Calculated properties

Q: What does r2SCAN give for Ba2HgO4 (I4/mmm)?
A: The mass per unit volume is 7.43 g/cm³, the formation energy ΔEcp relative to the most competing phases is 154 meV/atom, the energy of cohesion is 4.01 eV atom⁻¹ and the electronic DOS g(EF) is 0.13 per eV per atom.

Task: estimate the PET-MAD-S 1.6 (machine-learned potential) result for Y2Pd6B (R-3m) (remark: doubtful).
Answer: G_VRH 27.34 GPa, modulus of elasticity (Hill average) 76.45 GPa, second-order elastic constant C11 159.2 GPa, second-order elastic constant C12 104.5 GPa, second-order elastic constant C13 111.3 GPa and second-order elastic constant C33 152.4 GPa